V₂O₃(SeO₄)₂ (#15) | the Bethe-Salpeter equation (on r2SCAN's bands) | BSE binding energy of the lowest singlet exciton 1.356 eV | ΔEST 416.4 meV | energy of the first non-dark singlet exciton relative to the lowest singlet 4 meV | splitting between the lowest singlet and the lowest bright exciton 374 meV
NbSbO4 (C2/c) | the Bethe-Salpeter equation (on r2SCAN's bands) | BSE binding energy of the lowest singlet exciton 0.315 eV | splitting between the lowest singlet and the lowest bright exciton 0.000 meV | energy of the first non-dark singlet exciton relative to the lowest singlet 0.000 meV | total oscillator strength of the first bright excitonic transition 1.55 per nm³ | lowest bright exciton oscillator strength for optimally polarised light 4.7 per nm³ | ΔEST 41.6 meV
Sr₃CaB₈O₁₆ (#32), gap: HSE06 | the Bethe-Salpeter equation (on r2SCAN's bands) | BSE binding energy of the lowest singlet exciton 1.139 eV | ΔEST 162.5 meV
Cs₂PbO₂ (#2), gap: G0W0 | the Bethe-Salpeter equation (on r2SCAN's bands) | BSE binding energy of the lowest singlet exciton 0.843 eV | splitting between the lowest singlet and the lowest bright exciton 565 meV | energy of the first non-dark singlet exciton relative to the lowest singlet 565 meV | total oscillator strength of the first bright excitonic transition 0.30 per nm³ | lowest bright exciton oscillator strength for optimally polarised light 0.9 per nm³ | ΔEST 262.3 meV
ordered Hf₀.₅Ti₀.₅O₂ (#18) | the Bethe-Salpeter equation (on r2SCAN's bands) | BSE binding energy of the lowest singlet exciton 0.637 eV | splitting between the lowest singlet and the lowest bright exciton 0.000 meV | energy of the first non-dark singlet exciton relative to the lowest singlet 0.000 meV | total oscillator strength of the first bright excitonic transition 1.52 per nm³ | lowest bright exciton oscillator strength for optimally polarised light 4.5 per nm³ | ΔEST 77.6 meV